Formula; Space group; Method; Hill-averaged shear modulus GH [GPa]; E_VRH [GPa]; Elastic stiffness coefficient c11 [GPa]; Elastic stiffness coefficient c12 [GPa]; Elastic stiffness coefficient c13 [GPa]; Elastic stiffness coefficient c33 [GPa]
rhombohedral LaSc2AlN4; R3m, No. 160; PET-OMAD-S (machine-learned potential); 67.47; 179.3; 248.2; 156.1; 105.3; 346.2